DFT results

Formula, Theory, Remark, WF_eff [eV]
La₃Os in contact with ZrO₂, DFT (r2SCAN), a learned potential made the glass; this method failed a lab check: effective work function on HfO₂, 3.550